Simulation summary

r²SCAN run on TiV2Ru [F-43m] finished: E_hull = 76 meV per atom, E_coh per atom = 5.42 eV/atom, N(E_F) = 0.73 per eV per atom, bare Sommerfeld coefficient = 6.92 mJ/(mol K²), crystal density = 7.36 g cm⁻³
r²SCAN run on copper zinc arsenide CuZnAs [P6₃mc] finished: E_hull = 51 meV per atom, E_coh per atom = 2.85 eV/atom, N(E_F) = 0.04 per eV per atom, bare Sommerfeld coefficient = 0.30 mJ/(mol K²), crystal density = 6.36 g cm⁻³
r²SCAN run on MoNi₃Pt₂ intermetallic [C2/m] finished: E_hull = 85 meV per atom, E_coh per atom = 5.27 eV/atom, N(E_F) = 0.90 per eV per atom, bare Sommerfeld coefficient = 12.78 mJ/(mol K²), crystal density = 14.21 g cm⁻³, formation energy E_f calculated with spin–orbit coupling (SOC) = -0.105 eV/atom
r²SCAN run on TiTa₅W₄ intermetallic [P4/mmm] finished: E_hull = 33 meV per atom, E_coh per atom = 7.69 eV/atom, N(E_F) = 0.90 per eV per atom, bare Sommerfeld coefficient = 21.3 mJ/(mol K²), crystal density = 16.51 g cm⁻³, formation energy E_f calculated with spin–orbit coupling (SOC) = -0.055 eV/atom
r²SCAN run on DySe2 [P4/nmm] finished: E_hull = 34 meV per atom, N(E_F) = 0.13 per eV per atom, bare Sommerfeld coefficient = 0.93 mJ/(mol K²), crystal density = 7.80 g cm⁻³
r²SCAN run on barium gold gallium germanide BaAu₂GaGe [I-4m2] finished: E_hull = 38 meV per atom, E_coh per atom = 3.67 eV/atom, N(E_F) = 0.44 per eV per atom, bare Sommerfeld coefficient = 5.15 mJ/(mol K²), crystal density = 9.63 g cm⁻³, formation energy E_f calculated with spin–orbit coupling (SOC) = -0.572 eV/atom
r²SCAN run on LaYMg4 [F-43m] finished: E_hull = 15 meV per atom, E_coh per atom = 2.61 eV/atom, N(E_F) = 0.99 per eV per atom, bare Sommerfeld coefficient = 13.92 mJ/(mol K²), crystal density = 3.31 g cm⁻³
r²SCAN run on Ti₂AuIn intermetallic [P4/mmm] finished: E_hull = 0.0 meV per atom, E_coh per atom = 4.20 eV/atom, N(E_F) = 0.55 per eV per atom, bare Sommerfeld coefficient = 5.20 mJ/(mol K²), crystal density = 9.45 g cm⁻³, formation energy E_f calculated with spin–orbit coupling (SOC) = -0.422 eV/atom
r²SCAN run on lutetium nickel boride Lu₅Ni₁₉B₆ [P6/mmm] finished: E_hull = 6 meV per atom, E_coh per atom = 5.40 eV/atom, N(E_F) = 0.47 per eV per atom, bare Sommerfeld coefficient = 33.0 mJ/(mol K²), crystal density = 9.81 g cm⁻³
r²SCAN run on Zr₂V₃Ni intermetallic [R-3m] finished: E_hull = 35 meV per atom, E_coh per atom = 5.13 eV/atom, N(E_F) = 0.98 per eV per atom, bare Sommerfeld coefficient = 13.86 mJ/(mol K²), crystal density = 6.85 g cm⁻³
r2SCAN+rVV10 run on Ba2NiPd [R3m] finished: E_hull = 86 meV per atom, E_coh per atom = 3.68 eV/atom, N(E_F) = 0.56 per eV per atom, bare Sommerfeld coefficient = 5.28 mJ/(mol K²), crystal density = 5.28 g cm⁻³
r²SCAN run on NbPt intermetallic [P4/mmm] finished: E_hull = 0.0 meV per atom, E_coh per atom = 6.77 eV/atom, N(E_F) = 0.56 per eV per atom, bare Sommerfeld coefficient = 2.64 mJ/(mol K²), crystal density = 14.8 g cm⁻³, formation energy E_f calculated with spin–orbit coupling (SOC) = -0.705 eV/atom